{"compound": "wurtzite-stannite Cu₂HgGeS₄", "space_group": "Pmn2₁", "system": "Ho_Hg center", "method": "hybrid DFT (HSE06)", "remark": "4f levels left out", "transition level above valence band (+1/0) [eV]": 1.18, "transition level below conduction band (+1/0) [eV]": 0.01}
{"compound": "β-gallium(II) sulfide", "system": "Cl_S center", "method": "r2SCAN+rVV10 with HSE06 band edges", "transition level above valence band (+1/0) [eV]": 1.63, "transition level below conduction band (+1/0) [eV]": 0.70, "transition level above valence band (0/-1) [eV]": 1.76, "transition level below conduction band (0/-1) [eV]": 0.57}
{"compound": "Cd2SeS", "space_group": "P3m1", "system": "F on S's site", "method": "hybrid DFT (HSE06)", "transition level above valence band (+1/0) [eV]": 1.71, "transition level below conduction band (+1/0) [eV]": 0.02}
{"compound": "indium vanadate-V", "system": "Mo_V center", "method": "hybrid DFT (HSE06)", "remark": "further charges may be stable", "transition level above valence band (+1/0) [eV]": 2.30, "transition level below conduction band (+1/0) [eV]": 0.74}